Simulation summary

At the PBEsol, from the optical spectrum level, rhombohedral K3C4S (R-3m, #166) (wavelength: 1064, thickness: 10) shows a plasma energy of the free electrons of 2.33 eV.

According to PBEsol, from the optical spectrum, cubic InNb3N4 (Pm-3m, #221) (wavelength: 800, thickness: 10) has a plasma energy of the free electrons of 7.34 eV.